Simulation summary

SrLa3Bi3Te in P4/mmm was studied in DFT-r2SCAN, where its magnetic moment per formula unit equals 0.00 μB.

orthorhombic Ag2AuPSe4 in Pmn2_1 was studied in DFT-r2SCAN, where its magnetic moment per formula unit equals 0.00 μB.

Within r2SCAN+rVV10, monoclinic cesium lead plutonium sulfide CsPbPuS3 in P2_1/m is found to have a magnetic moment per formula unit of 5.00 μB.

Within DFT-HSE06, AgAlSiO4 in R3c is found to have a magnetic moment per formula unit of 0.00 μB.